triclinic KAlSeS in P1̄, no. 2, ordered, space group P1̄, 71% unlike pairs / TM (remark: doubtful: it includes the strain energy of another functional's geometry) / ΔE vs. C2 order: 0.182 meV/atom
orthorhombic SrAu₂GeS₂Se₂ in P2₁2₁2, no. 18, ordered, space group P21212, 54% unlike pairs / DFT-r2SCAN (remark: doubtful: the cells may differ in a second way, such as a distortion that only some of them made, so their differences needn't come from the stated change) / ΔE vs. C2 order: -5.562 meV/atom